Computed values

At the PET-OMat-S (machine-learned potential) level, ordered CuIn₀.₅Ga₀.₅Te₂ in No. 25 shows an energy relative to the I-42m order of 1.861 meV/atom.